{"compound": "In4BPAs4", "space_group": "Imm2, #44", "method": "r²SCAN", "atomic volume [Å³/atom]": 24.6}
{"compound": "FeInF6", "space_group": "P-31c, #163", "method": "r2SCAN+U", "atomic volume [Å³/atom]": 13.1}
{"compound": "Sr2HgO3", "space_group": "R-3m, #166", "method": "GGA-PBEsol", "atomic volume [Å³/atom]": 18.8}
{"compound": "Pd2Zn3", "space_group": "P-3m1, #164", "method": "LDA", "atomic volume [Å³/atom]": 15.0}
{"compound": "SrRuGa", "space_group": "P4/nmm, #129", "method": "HISS", "atomic volume [Å³/atom]": 24.1}
{"compound": "SrRhGe3", "space_group": "I4mm, #107", "method": "r²SCAN", "atomic volume [Å³/atom]": 20.1}
{"compound": "BaOs2P2", "space_group": "I4/mmm, #139", "method": "r²SCAN", "atomic volume [Å³/atom]": 20.2}
{"compound": "KAg2Se2", "space_group": "I4/mmm, #139", "method": "r²SCAN", "atomic volume [Å³/atom]": 24.8}
{"compound": "NaInGeO4", "space_group": "I-4, #82", "method": "SevenNet-l3i5 (machine-learned potential)", "atomic volume [Å³/atom]": 16.9}
{"compound": "BaNbBiO6", "space_group": "P312", "method": "HSE06", "atomic volume [Å³/atom]": 16.5}
{"compound": "NaMg4Ga", "space_group": "Pmma", "method": "r²SCAN", "atomic volume [Å³/atom]": 24.3}
{"compound": "Mg2Ni2Al", "space_group": "Immm, #71", "method": "r²SCAN", "atomic volume [Å³/atom]": 15.1}